At the MS2 level, Al8As5P3 (Pm) (-3.6% [001] uniaxial strain) shows a hole eff. mass (directional harmonic avg.) of 0.330 m0. At the r²SCAN+rVV10 level, Al2Ga2MgO8Zn (Imm2) (remark: doubtful) shows a hole eff. mass (directional harmonic avg.) of 2.218 m0.